## a-Y0.7Al0.3O1.29N0.14 on 4H-SiC
r2SCAN with hybrid band edges results
remark: a learned potential made the glass
valence band step from Y0.7Al0.3O1.29N0.14 to 4H-SiC: 1.531 eV

## NbPd3(112) (I4/mmm)/bismuth vanadate (010) (Pbcn) Schottky contact
r2SCAN+rVV10 with HSE06 band edges results
remark: this method failed a lab check: a barrier's change between two metals on one substrate
hole barrier height: 2.89 eV